HSE06+BSE run on Mg2ZnCdO4 in I-4 finished: refractive index at 589 nm with excitons = 2.085
HSE06+BSE run on LuTi2TaO8 in I-4m2 finished: refractive index at 589 nm with excitons = 2.311
HSE06+BSE run on RuMg2H6 in Fm-3m, no. 225, at 6 GPa finished: refractive index at 589 nm with excitons = 2.440